Simulation summary

- RhIn3 (P42/mnm): DFT-r2SCAN maximum phonon frequency 234 cm⁻¹, first moment of the normalized phonon density of states 116 cm⁻¹, Debye characteristic temperature from the first moment of the phonon spectrum 222 K, max. phononic bandgap width 0 cm⁻¹, vibrational energy at 0 K 21.5 meV atom⁻¹, heat capacity per unit mass at constant volume and 298 K 0.216 J/(g K)
- HfGeO4 (hafnium germanate) (I41/a): DFT-r2SCAN maximum phonon frequency 838 cm⁻¹, frequency of the highest longitudinal optical (LO) mode at the Γ point 830 cm⁻¹, first moment of the normalized phonon density of states 412 cm⁻¹, Debye characteristic temperature from the first moment of the phonon spectrum 791 K, max. phononic bandgap width 11 cm⁻¹, vibrational energy at 0 K 76.7 meV atom⁻¹
- RuAl2 (I4/mmm): DFT-r2SCAN (remark: may be too low, without LO-TO splitting) maximum phonon frequency 467 cm⁻¹
- BiMn(BO3)2 (P-1): r2SCAN+U maximum phonon frequency 1372 cm⁻¹, frequency of the highest longitudinal optical (LO) mode at the Γ point 1356 cm⁻¹, first moment of the normalized phonon density of states 498 cm⁻¹, Debye characteristic temperature from the first moment of the phonon spectrum 956 K, max. phononic bandgap width 207 cm⁻¹, vibrational energy at 0 K 92.7 meV atom⁻¹
- LaScTe3 (Pnma): r2SCAN+rVV10 maximum phonon frequency 244 cm⁻¹, frequency of the highest longitudinal optical (LO) mode at the Γ point 244 cm⁻¹, first moment of the normalized phonon density of states 114 cm⁻¹, Debye characteristic temperature from the first moment of the phonon spectrum 219 K, max. phononic bandgap width 21 cm⁻¹, vibrational energy at 0 K 21.3 meV atom⁻¹
- EuCuSF (P4/nmm): DFT-r2SCAN maximum phonon frequency 385 cm⁻¹, frequency of the highest longitudinal optical (LO) mode at the Γ point 385 cm⁻¹, first moment of the normalized phonon density of states 170 cm⁻¹, Debye characteristic temperature from the first moment of the phonon spectrum 327 K, max. phononic bandgap width 15 cm⁻¹, vibrational energy at 0 K 31.7 meV atom⁻¹
- ZnV2O4 (I41/a): r2SCAN+U maximum phonon frequency 695 cm⁻¹, first moment of the normalized phonon density of states 377 cm⁻¹, Debye characteristic temperature from the first moment of the phonon spectrum 724 K, max. phononic bandgap width 7 cm⁻¹, vibrational energy at 0 K 70.2 meV atom⁻¹, heat capacity per unit mass at constant volume and 298 K 0.565 J/(g K)
- GaTaO4 (gallium orthotantalate) (Pnc2): DFT-r2SCAN maximum phonon frequency 869 cm⁻¹, first moment of the normalized phonon density of states 385 cm⁻¹, Debye characteristic temperature from the first moment of the phonon spectrum 738 K, max. phononic bandgap width 0 cm⁻¹, vibrational energy at 0 K 71.5 meV atom⁻¹, heat capacity per unit mass at constant volume and 298 K 0.352 J/(g K)